When selenium (C2/m) is calculated with DFT (r2SCAN), the unit-cell volume (6 atoms) is 137.7 Å³.
We ran r2SCAN+U on copper tungstate (P-1) and found that its unit cell volume (Z = 6) is 520.6 Å³.